The 237Np Mössbauer spectrum of Na4CeNp3S8 (R-3m) was studied in r2SCAN, where its isomer shift against NpAl2 (Np) equals 22 mm/s.
Within r2SCAN, the 237Np Mössbauer spectrum of TlNpCl5 (C2/c) is found to have an isomer shift against NpAl2 (Np) of -3 mm/s.